Calculated properties

| Crystal | Space group | Method | Result |
|---|---|---|---|
| Ba3Ag2Sn2 | C2/m | DFT (r2SCAN) | elastic constant C44 20.3 GPa; elastic constant C55 17.1 GPa; elastic constant C66 9.6 GPa; elastic constant C15 4.5 GPa; elastic constant C25 3.9 GPa; elastic constant C35 4.2 GPa |
| CrP2 | C2/m | DFT (r2SCAN) | elastic constant C46 25.3 GPa |
| Ti2ZnC | R-3m, #166 | DFT (r2SCAN) | elastic constant C11 293 GPa; elastic constant C12 83.6 GPa; elastic constant C13 59.3 GPa; elastic constant C33 216 GPa; elastic constant C44 39.2 GPa; elastic constant C14 56.1 GPa |
| Cu2GeTeSe2 | Imm2, #44 | DFT (r2SCAN) | elastic constant C11 105 GPa; elastic constant C12 29.1 GPa; elastic constant C13 53.1 GPa; elastic constant C22 115 GPa; elastic constant C23 47.6 GPa; elastic constant C33 88.9 GPa |
| Ta5Ru6Pt | Immm, #71 | DFT (r2SCAN) | elastic constant C11 401 GPa; elastic constant C12 232 GPa; elastic constant C13 199 GPa; elastic constant C22 371 GPa; elastic constant C23 221 GPa; elastic constant C33 405 GPa |
| NiNb2Te2O10 | P-1, #2 | r2SCAN+U | elastic constant C45 -2.3 GPa; elastic constant C46 -4.5 GPa; elastic constant C56 1.4 GPa |
| FeNiAl2 | P4/mmm | DFT (r2SCAN) | elastic constant C11 291 GPa; elastic constant C12 19.7 GPa; elastic constant C13 99.8 GPa; elastic constant C33 242 GPa; elastic constant C44 137 GPa; elastic constant C66 65.0 GPa |
| Ca5Al2Sb | I4/mcm | DFT (r2SCAN) | elastic constant C11 61.9 GPa; elastic constant C12 18.2 GPa; elastic constant C13 25.5 GPa; elastic constant C33 37.8 GPa; elastic constant C44 25.8 GPa; elastic constant C66 27.5 GPa |
| DyNiGa2 | Cmcm, #63 | DFT (r2SCAN) | elastic constant C11 188 GPa; elastic constant C12 79.1 GPa; elastic constant C13 104 GPa; elastic constant C22 142 GPa; elastic constant C23 45.9 GPa; elastic constant C33 172 GPa |
| MgCr2F12 | P-1 | r2SCAN+U+rVV10 | elastic constant C11 52.5 GPa; elastic constant C12 4.4 GPa; elastic constant C13 8.0 GPa; elastic constant C22 45.4 GPa; elastic constant C23 12.5 GPa; elastic constant C33 56.3 GPa |
| germanium monosulfide | P2_1/m, #11 | r2SCAN+rVV10 | elastic constant C44 13.4 GPa; elastic constant C55 16.1 GPa; elastic constant C66 48.6 GPa; elastic constant C15 -1.8 GPa; elastic constant C25 4.6 GPa; elastic constant C35 -8.0 GPa |
| Nb3Mn2Al3 | Immm, #71 | DFT (r2SCAN) | elastic constant C11 170 GPa; elastic constant C12 101 GPa; elastic constant C13 106 GPa; elastic constant C22 171 GPa; elastic constant C23 125 GPa; elastic constant C33 124 GPa |
| BaSr2Y2Cu2PtO10 | Cm, #8 | DFT (r2SCAN) | elastic constant C11 249 GPa; elastic constant C12 79.8 GPa; elastic constant C13 88.2 GPa; elastic constant C22 230 GPa; elastic constant C23 58.2 GPa; elastic constant C33 144 GPa |
| Cr4O3F9 | P1, #1 | r2SCAN+U | elastic constant C44 84.9 GPa; elastic constant C55 83.3 GPa; elastic constant C66 56.7 GPa; elastic constant C14 -46.0 GPa; elastic constant C15 -1.2 GPa; elastic constant C16 0.3 GPa |
| La2SiP | Cmcm, #63 | r2SCAN+rVV10 | elastic constant C44 24.7 GPa; elastic constant C55 78.6 GPa; elastic constant C66 34.7 GPa |
| Ba2RuO2Se2 | C2/m, #12 | DFT (r2SCAN) | elastic constant C46 4.0 GPa |